Simulation summary

Compound & Symmetry & Method & Result \\
\hline
AlCo$_3$Fe$_2$ & Cmmm, orthorhombic & r²SCAN & average QTAIM charge of Fe 0.26 e; average QTAIM charge of Co -0.80 e; average QTAIM charge of Al 1.88 e \\
GaGeV$_6$ & Pm$\bar{3}$, cubic & r²SCAN & average QTAIM charge of V 0.43 e; average QTAIM charge of Ga -1.17 e; average QTAIM charge of Ge -1.43 e \\
Rb2FeCl4 & I4/mmm & r²SCAN+U+rVV10 & average QTAIM charge of Rb 0.87 e; average QTAIM charge of Fe 1.37 e; average QTAIM charge of Cl -0.78 e \\
AtCl$_4$Cs$_5$ & I4/m, tetragonal & r²SCAN+rVV10 & average QTAIM charge of Cs 0.84 e; average QTAIM charge of At -0.76 e; average QTAIM charge of Cl -0.86 e \\
CrIr$_2$Sb$_2$Sc & Pmn2$_1$, orthorhombic & r²SCAN & average QTAIM charge of Sc 1.61 e; average QTAIM charge of Cr 1.00 e; average QTAIM charge of Ir -1.50 e; average QTAIM charge of Sb 0.19 e \\
Co$_2$CuNNi & P4/mmm, tetragonal & r²SCAN & average QTAIM charge of Co 0.55 e; average QTAIM charge of Ni 0.34 e; average QTAIM charge of Cu -0.06 e; average QTAIM charge of N -1.37 e \\
Au$_2$InSb & Pm, monoclinic & r²SCAN & average QTAIM charge of Au -0.64 e; average QTAIM charge of In 0.77 e; average QTAIM charge of Sb 0.51 e \\
Ho$_4$InRh & F$\bar{4}$3m, cubic & r²SCAN & average QTAIM charge of Ho 1.01 e; average QTAIM charge of Rh -2.46 e; average QTAIM charge of In -1.53 e \\
CsP$_2$S$_4$ScSe$_3$ & C2, monoclinic & r²SCAN+rVV10 & average QTAIM charge of Cs 0.84 e; average QTAIM charge of Sc 1.85 e; average QTAIM charge of P 1.16 e; average QTAIM charge of Se -0.47 e; average QTAIM charge of S -0.90 e \\
La$_6$SbSe$_3$Sn$_2$ & C2/m, monoclinic & r²SCAN+rVV10 & average QTAIM charge of La 1.56 e; average QTAIM charge of Sn -1.74 e; average QTAIM charge of Sb -1.64 e; average QTAIM charge of Se -1.42 e \\
Pt$_4$Si$_3$TiY$_2$ & P$\bar{4}$m2, tetragonal & r²SCAN & average QTAIM charge of Y 1.81 e; average QTAIM charge of Ti 1.46 e; average QTAIM charge of Pt -1.74 e; average QTAIM charge of Si 0.63 e \\
AgMg$_3$Pt$_2$ & P4/mmm, tetragonal & r²SCAN & average QTAIM charge of Mg 1.60 e; average QTAIM charge of Pt -1.83 e; average QTAIM charge of Ag -1.16 e \\
TmCuB5O10 & Ibam & r²SCAN+U & average QTAIM charge of Tm 2.32 e; average QTAIM charge of Cu 1.29 e; average QTAIM charge of B 2.44 e; average QTAIM charge of O -1.58 e \\
VP2H8Br6 & I4/m & r²SCAN+rVV10 & average QTAIM charge of V 1.74 e; average QTAIM charge of P 2.60 e; average QTAIM charge of H -0.47 e; average QTAIM charge of Br -0.53 e \\
C$_2$Ga$_2$Ti$_3$V & P3m1, trigonal & r²SCAN & average QTAIM charge of Ti 1.50 e; average QTAIM charge of V 1.24 e; average QTAIM charge of Ga -0.87 e; average QTAIM charge of C -2.00 e \\
Au$_3$SiY$_2$ & Fmmm, orthorhombic & r²SCAN & average QTAIM charge of Y 1.84 e; average QTAIM charge of Au -1.20 e; average QTAIM charge of Si -0.08 e \\
Cs$_2$Se$_8$Te & P$\bar{1}$, triclinic & r²SCAN+rVV10 & average QTAIM charge of Cs 0.80 e; average QTAIM charge of Te 0.35 e; average QTAIM charge of Se -0.24 e \\
Lu$_2$O$_7$Rh$_2$ pyrochlore & - & r²SCAN & average QTAIM charge of Lu 2.24 e; average QTAIM charge of Rh 1.67 e; average QTAIM charge of O -1.12 e \\
NpEuN$_{3}$ & Imma, no. 74 & r²SCAN & average QTAIM charge of Eu 1.78 e; average QTAIM charge of Np 2.35 e; average QTAIM charge of N -1.38 e \\
AgNbO$_8$P$_2$ & C2/m, monoclinic & r²SCAN & average QTAIM charge of Ag 0.74 e; average QTAIM charge of Nb 3.02 e; average QTAIM charge of P 3.90 e; average QTAIM charge of O -1.44 e \\
aravaipaite (Pb$_3$AlF$_9$·H$_2$O) & P$\bar{1}$, triclinic & r²SCAN & average QTAIM charge of Pb 1.63 e; average QTAIM charge of Al 2.64 e; average QTAIM charge of O -1.25 e; average QTAIM charge of H 0.64 e; average QTAIM charge of F -0.84 e \\
AsHfPt$_5$ & P4/mmm, tetragonal & r²SCAN & average QTAIM charge of Hf 2.05 e; average QTAIM charge of Pt -0.48 e; average QTAIM charge of As 0.34 e \\
F$_4$InZn & P1, triclinic & r²SCAN & average QTAIM charge of Zn 1.52 e; average QTAIM charge of In 1.57 e; average QTAIM charge of F -0.77 e \\
Hf2TaFe & P4/mmm & r²SCAN & average QTAIM charge of Hf 1.05 e; average QTAIM charge of Ta -0.78 e; average QTAIM charge of Fe -1.33 e \\
BiCScY$_2$ & P4/mmm, tetragonal & r²SCAN & average QTAIM charge of Y 1.53 e; average QTAIM charge of Sc 1.43 e; average QTAIM charge of C -2.43 e; average QTAIM charge of Bi -2.06 e \\
AcPaPb$_2$S$_6$ & R3, rhombohedral & r²SCAN+rVV10 & average QTAIM charge of Pb 1.11 e; average QTAIM charge of Ac 2.11 e; average QTAIM charge of Pa 2.37 e; average QTAIM charge of S -1.12 e \\
sodium yttrium borohydride & C222$_1$, orthorhombic & r²SCAN & average QTAIM charge of Na 0.90 e; average QTAIM charge of Y 2.11 e; average QTAIM charge of B 1.77 e; average QTAIM charge of H -0.63 e \\
Ag$_5$Al$_2$F$_{12}$ & C2/m, monoclinic & r²SCAN & average QTAIM charge of Ag 0.90 e; average QTAIM charge of Al 2.63 e; average QTAIM charge of F -0.81 e \\
H$_6$O$_{16}$S$_4$Zn & P2$_1$/c, monoclinic & r²SCAN+rVV10 & average QTAIM charge of Zn 1.54 e; average QTAIM charge of H 0.68 e; average QTAIM charge of S 4.08 e; average QTAIM charge of O -1.37 e \\
MgMn2Ga2 & P4/mbm & r²SCAN & average QTAIM charge of Mn 0.11 e; average QTAIM charge of Ga -0.80 e \\
C$_{17}$H$_{14}$AuClN$_2$ & P$\bar{1}$, triclinic & r²SCAN+rVV10 & average QTAIM charge of N -1.35 e; average QTAIM charge of H 0.07 e; average QTAIM charge of Au 0.23 e; average QTAIM charge of C 0.12 e; average QTAIM charge of Cl -0.59 e \\
MgPt$_2$SrZn & I$\bar{4}$m2, tetragonal & r²SCAN & average QTAIM charge of Sr 1.42 e; average QTAIM charge of Mg 1.56 e; average QTAIM charge of Pt -1.60 e; average QTAIM charge of Zn 0.21 e \\